First-principles data

According to r2SCAN, InCrSeF2 (space group P4/mmm) has a net spin moment of 0.7 μB per atom.
At the vdW-DF-cx level, MnCo3Fe2Ni2 (space group P-4m2) (on the lattice of MnCo3Pt2Ni2) shows a net spin moment of 1.8 μB per atom.
At the r2SCAN level, HfCo5 (space group P6/mmm) shows a net spin moment of 1.3 μB per atom.
At the r2SCAN level, Cs2La3Y3Ge5Se7 (space group P1) shows a net spin moment of 0.0 μB per atom.